{"formula": "trigonal AsGaInSb", "sg": "No. 156", "xc": "DFT-PBEsol", "volume of the conventional unit cell [Å³]": 113.4, "number of formula units Z": 1}